Computed values

When RuCo [R-3m] is calculated with PW91 (remark: not the ground state), the net moment is 0.92 μB/formula unit.
When RuInGa2 [P-421m] is calculated with r2SCAN+rVV10, the total magnetic moment per formula unit is 0.00 μB.